First-principles data

Formula; Space group; experiment; Theory; Remark; Result
Cu2S; P43212; -; r²SCAN; -; B0 103 GPa
FeNi4; I4/m; FeNi4 (fcc, Fm-3m): saturation magnetisation 1.01 T (290 K); r²SCAN; -; "magnetic polarization J 1.26 T; spin polarization at the Fermi level -72 %"
ZrN/GaN(000-1); -; -; r²SCAN with HSE06 band edges; this method failed its lab check; "Schottky barrier Φn -0.25 eV; Schottky barrier Φp 3.40 eV"
KNaN2Cl; C2/m; -; GGA-PBEsol; -; B0 23 GPa